hybrid DFT (HSE06) predicts that ZnSnPSb (Cc) has a unit-cell parameter a of 8.487 Å, a length of lattice vector b of 8.490 Å, a lattice parameter c of 7.300 Å, a calculated density of 5.209 g/cm3, a ⟨dNN⟩ of 2.498 Å and a conventional-cell β of 125.3 deg.